Simulation summary

Crystal  Space group  Method  Conduction-band density-of-states effective mass [m₀]  Electron effective density of states (Nc) at room temperature [per cm³]  E_CB2 − E_CB1 [eV]  m_h* [m₀]  m_dh* [m₀]  N_v at room temperature [per cm³]
NaHS4  P-1  r²SCAN+rVV10  5.3  3e+20  0.90  1.7  2.0  6.8e+19